Computed values

Q: What does r2SCAN+D3(BJ) give for CaI2 (R-3m) (remark: without LO-TO splitting)?
A: The highest-frequency Γ mode without LO–TO splitting is 207 1/cm.